First-principles data

Formula & Symmetry & Theory & Remark & Result \\
\hline
Ag2SiO3 & P212121 & r2SCAN meta-GGA & - & cell volume V (Z = 4) 322.3 Å³ \\
Al20Cr2Gd & Fd-3m, No. 227 & r2SCAN meta-GGA & - & unit cell volume (Z = 8) 2959 Å³ \\
PtNi3Al4 & P4/mmm & optB88-vdW & - & volume of the conventional unit cell 103.8 Å³; number of atoms in the cell 8; volume per atom 12.97 Å³ \\
Rb2BiAs & P212121 & r2SCAN+rVV10 & - & volume of the conventional unit cell (16 atoms) 634.1 Å³; volume per atom 39.63 Å³ \\
Zr6BSn2 & P-62m, No. 189 & PET-OMat-S (machine-learned potential) & - & unit-cell volume 188.3 Å³; number of atoms in the cell 9 \\
Zn3BeTe3S & Cm, No. 8 & r2SCAN meta-GGA & - & cell volume (16 atoms) 392.3 Å³; volume per atom 24.52 Å³ \\
Ir4NbMg3 & P4/mmm, No. 123 & PET-OMat-S (machine-learned potential) & - & unit cell volume 123.2 Å³; number of atoms in the cell 8; volume per atom 15.40 Å³ \\
NiFeCo & P3m1, No. 156 & DFT (PBEsol) & - & unit cell volume (3 atoms) 31.95 Å³ \\
Ga3In5Ba2 & P-4m2, No. 115 & DFT (PBEsol) & - & unit cell volume 262.8 Å³; number of formula units Z 1 \\
Fe2AsI & R3m, No. 160 & DFT (PBEsol) & - & unit-cell volume (hexagonal axes) 241.4 Å³; number of formula units Z 3 \\
CsNa4CuO2Se & P4/mmm & mBEEF & - & unit-cell volume 212.4 Å³; number of formula units Z 1 \\
PdFe & Pm-3m & r2SCAN meta-GGA & not the ground state & cell volume 28.06 Å³; number of atoms in the cell 2; volume per atom 14.03 Å³ \\
CuMnP2O7 & P21 & PBE+U & - & cell volume 289.1 Å³; number of formula units Z 2 \\
MoSi2C3 & Imm2, No. 44 & r2SCAN meta-GGA & - & volume of the conventional unit cell (12 atoms) 134.3 Å³ \\
elpasolite YNaCs2F6 & Fm-3m, No. 225 & HSE06 hybrid DFT & - & conventional cell volume (Z = 4) 755.8 Å³ \\
HfTi2Os3Al6 & Imm2 & HISS & - & cell volume V (24 atoms) 349.3 Å³ \\
HfRh2Si & P6_3/mmc, No. 194 & DFT (PBE) & - & volume of the conventional unit cell 127.7 Å³; number of atoms in the cell 8 \\
sphalerite ZnSe & - & DFT (PBEsol) & - & conventional cell volume (Z = 4) 178.5 Å³ \\
Zn2AuZr & Fm-3m, No. 225 & WC & - & unit cell volume (16 atoms) 259.0 Å³ \\
SnMnCaO4 & Imma, No. 74 & DFT-LDA & - & unit-cell volume (Z = 4) 370.8 Å³ \\
ScMg2 & Fd-3m, No. 227 & HSE06 hybrid DFT & - & unit cell volume (24 atoms) 561.3 Å³; volume per atom 23.39 Å³ \\
In2GaS & Cmcm & PET-OMAD-S (machine-learned potential) & - & cell volume V (16 atoms) 353.4 Å³ \\
Cu2SbTe & Amm2 & OFR2 & - & unit cell volume 164.7 Å³; number of atoms in the cell 8 \\
InScN2 & P4/mmm, No. 123 & LAK & - & cell volume 49.52 Å³; number of formula units Z 1 \\